Calculated properties

| compound | symmetry | theory | result | expt. |
|---|---|---|---|---|
| Am1 Ca1 Fe1 O4 | Cmc2_1, no. 36 | r²SCAN+U | energy above hull 76 meV/atom; density 7.46 g/cm³; formation energy with spin-orbit coupling -2.714 eV/atom | - |
| C13H9ClN2O4 | P-1, no. 2 | r²SCAN+rVV10 | energy above hull 249 meV/atom; cohesive energy 5.25 eV/atom; density 1.71 g/cm³ | - |
| Ca2 O6 Rh1 Sn1 | P2_1/c, no. 14 | DFT (r2SCAN) | energy above hull 51 meV/atom; cohesive energy 5.15 eV/atom; density 5.57 g/cm³; formation energy with spin-orbit coupling -2.158 eV/atom | - |
| Ca1 Ce2 Se4 | I-42d, no. 122 | r²SCAN+rVV10 | energy above hull 0.0 meV/atom; cohesive energy 5.35 eV/atom; density 5.90 g/cm³ | - |
| C16H20N10O8Zn | P-1, no. 2 | r²SCAN+rVV10 | energy above hull 223 meV/atom; cohesive energy 4.75 eV/atom; density 1.58 g/cm³ | - |
| zinc-blende MnTe | - | r²SCAN+rVV10 | energy above hull 29 meV/atom; cohesive energy 3.52 eV/atom; density 4.91 g/cm³; formation energy with spin-orbit coupling -0.529 eV/atom | MnTe (P63/mmc): cohesive energy 585 kJ/mol (heats of formation), formation enthalpy -108.7 kJ/mol (298 K); MnTe (hexagonal, P63/mmc): density 6 g/cm³ (298 K) |
| Ag1 Bi1 Cl6 Cs1 | C2, no. 5 | r²SCAN+rVV10 | energy above hull 80 meV/atom; cohesive energy 2.85 eV/atom; density 3.51 g/cm³; formation energy with spin-orbit coupling -1.203 eV/atom | - |
| Cr2 Fe1 Fr1 O8 | P-3, no. 147 | r²SCAN+U | energy above hull 0.0 meV/atom; density 4.10 g/cm³; formation energy with spin-orbit coupling -1.802 eV/atom | - |
| Ba(C2H2O4)(C2O4)·2H2O | C2/c | r²SCAN+rVV10 | energy above hull 49 meV/atom; cohesive energy 5.00 eV/atom; density 2.79 g/cm³ | - |
| Ga2AlCrO6 | R3 | r²SCAN+U | energy above hull 20 meV/atom; density 5.56 g/cm³ | - |
| FrVN2 | Fd-3m | DFT (r2SCAN) | energy above hull 0.0 meV/atom; density 6.83 g/cm³; formation energy with spin-orbit coupling -0.891 eV/atom | - |
| S2 Zr1 | C2/m, no. 12 | DFT (r2SCAN) | energy above hull 55 meV/atom; cohesive energy 5.60 eV/atom; density 3.70 g/cm³ | S2 Zr1 (P-3m1): cohesive energy 5.98 eV per atom (heats of formation); S2 Zr1 (hexagonal, P-3m1): density 3.82 g/cm³ (theoretical density) |
| As2 Ca1 Ga2 | R-3m, no. 166 | DFT (r2SCAN) | energy above hull 0.0 meV/atom; cohesive energy 3.48 eV/atom; density 4.77 g/cm³ | As2 Ca1 Ga2 (trigonal): density 4.793 g/cm³ (200 K, calculated from X-ray cell) |
| C28H38Cl2Cu2N2P2PtS2 | P-1 | r²SCAN+rVV10 | energy above hull 208 meV/atom; cohesive energy 4.55 eV/atom; density 1.87 g/cm³; formation energy with spin-orbit coupling -0.073 eV/atom | - |
| Fr2NaGdCl6 | Fm-3m | r²SCAN+rVV10 | energy above hull 0.0 meV/atom; density 4.49 g/cm³; formation energy with spin-orbit coupling -2.499 eV/atom | - |
| Gd2 In1 O7 Sb1 | Imma, no. 74 | DFT (r2SCAN) | energy above hull 0.0 meV/atom; cohesive energy 5.71 eV/atom; density 7.60 g/cm³; formation energy with spin-orbit coupling -2.713 eV/atom | - |
| Bi1 Ga1 O6 Te1 | P-31c, no. 163 | DFT (r2SCAN) | energy above hull 0.0 meV/atom; cohesive energy 4.20 eV/atom; density 7.21 g/cm³; formation energy with spin-orbit coupling -1.418 eV/atom | - |
| F6 Hg1 Zr1 | Fm-3m, no. 225 | DFT (r2SCAN) | energy above hull 68 meV/atom; cohesive energy 4.51 eV/atom; density 4.23 g/cm³; formation energy with spin-orbit coupling -3.069 eV/atom | - |
| C22H27Cl2NPb | C2, no. 5 | r²SCAN+rVV10 | energy above hull 192 meV/atom; cohesive energy 4.66 eV/atom; density 1.83 g/cm³; formation energy with spin-orbit coupling -0.067 eV/atom | - |
| Fr3KSe2 | P-4m2 | r²SCAN+rVV10 | energy above hull 69 meV/atom; density 4.97 g/cm³; formation energy with spin-orbit coupling -1.204 eV/atom | - |
| C15H13N3O2 | Pc, no. 7 | r²SCAN+rVV10 | energy above hull 326 meV/atom; cohesive energy 5.04 eV/atom; density 1.41 g/cm³ | - |
| NaSH·H2O | C2/m | r²SCAN+rVV10 | energy above hull 9 meV/atom; cohesive energy 3.28 eV/atom; density 1.42 g/cm³ | - |
| PbAlBrCl4 | C2/m | r²SCAN+rVV10 | energy above hull 56 meV/atom; cohesive energy 3.49 eV/atom; density 3.25 g/cm³; formation energy with spin-orbit coupling -1.512 eV/atom | - |
| C12H14Cl6N2Pu | P-1, no. 2 | r²SCAN+rVV10 | energy above hull 133 meV/atom; cohesive energy 4.66 eV/atom; density 2.37 g/cm³; formation energy with spin-orbit coupling -0.482 eV/atom | - |